According to r²SCAN, BaMg4In8 intermetallic (space group #139) has a unit cell volume of 667.9 Å³ and a number of atoms in the cell of 26. According to r²SCAN, GeNaNpO5 (space group #15) has a unit cell volume of 465.3 Å³ and a number of atoms in the cell of 32. At the MACE-MPA-0 (machine-learned potential) level, BiINa2O6 (space group #225) shows a unit cell volume (Z = 4) of 590.2 Å³. According to r²SCAN, Pt2Al (space group Fm-3m) has a unit cell volume (Z = 4) of 193.6 Å³ and a volume per atom of 16.13 Å³. At the PBE level, vanadium gallium boride (V3Ga2B4) (space group #187) shows a unit cell volume (Z = 1) of 96.84 Å³. According to PET-MAD-S 1.6 (machine-learned potential), silver zinc gallium sulfide (Ag2ZnGa2S5) (space group #8) has a unit cell volume (Z = 2) of 422.4 Å³. According to PBE+D3(BJ), InGaAs2 (space group P3m1) has a unit cell volume of 103.0 Å³, a number of atoms in the cell of 4 and a volume per atom of 25.74 Å³. At the PET-MAD-S 1.6 (machine-learned potential) level, CuAu-ordered GaAlAs2 (space group P-4m2) shows a unit cell volume (4 atoms) of 91.53 Å³. At the r²SCAN+U level, MgMn4Nb4O24Ta4 (space group #3) shows a unit cell volume of 435.9 Å³, a number of formula units Z of 1 and a volume per atom of 11.78 Å³. According to SevenNet-0 (machine-learned potential), InGaNAs (space group P3m1) has a unit cell volume (4 atoms) of 79.19 Å³. According to r²SCAN, iron telluride (Fe9Te8) (space group #99) has a unit cell volume of 409.2 Å³ and a number of atoms in the cell of 17. According to r²SCAN, GeMg6Sb (space group #129) has a unit cell volume of 378.4 Å³ and a number of formula units Z of 2.